Simulation summary

HfIn4C4 [P-3m1], share: 40 / HSE06 with 40% exact exchange / HSE06 band gap with 40% exact exchange: 0.17 eV